First-principles data

Interstitial F in CaIn2F8 (C2/m) was studied in r2SCAN with HSE06 band edges, where its zero-phonon line for electron capture in charge state 0 equals 4.13 eV, its lattice reorganization energy λ (e⁻ capture, initial q = 0) equals 2.56 eV, its emission peak energy for radiative electron capture in charge state 0 equals 1.56 eV and its luminescence band width at room temperature for capture of an electron by the defect with charge 0 equals 0.95 eV.
N on O's site in HfSiO4 (I41/amd) was studied in HSE06 hybrid DFT, where its zero-phonon line for electron capture in charge state 0 equals 4.67 eV, its lattice reorganization energy λ (e⁻ capture, initial q = 0) equals 1.40 eV, its mean phonon energy Eph for capture of an electron by the 0 charge state equals 69 meV, its lower limit of the Huang-Rhys parameter for electron capture at q = 0 equals 20.1, its classical NMP barrier (e⁻ capture, initial charge state 0) equals 1.91 eV and its emission peak energy for radiative electron capture in charge state 0 equals 3.27 eV.
Hg on Te's site in Hg2BeTe3 (Cmc21) (site 4a at 0 0.37 0.84) was studied in r2SCAN+rVV10 with HSE06 band edges (remark: further charges may be stable), where its zero-phonon line for electron capture in charge state +2 equals 0.63 eV, its lattice reorganization energy λ (e⁻ capture, initial q = +2) equals 0.58 eV, its mean phonon energy Eph for capture of an electron by the +2 charge state equals 15 meV, its lower limit of the Huang-Rhys parameter for electron capture at q = +2 equals 38.5 and its classical NMP barrier (e⁻ capture, initial charge state +2) equals 0.00 eV.
Li at the Sr position (Li_Sr) in brownmillerite GaO₅ScSr₂ was studied in r2SCAN with HSE06 band edges (remark: further charges may be stable), where its zero-phonon line for electron capture in charge state 0 equals 3.65 eV, its lattice reorganization energy λ (e⁻ capture, initial q = 0) equals 1.15 eV, its mean phonon energy Eph for capture of an electron by the 0 charge state equals 57 meV, its lower limit of the Huang-Rhys parameter for electron capture at q = 0 equals 20.2, its classical NMP barrier (e⁻ capture, initial charge state 0) equals 1.35 eV and its emission peak energy for radiative electron capture in charge state 0 equals 2.50 eV.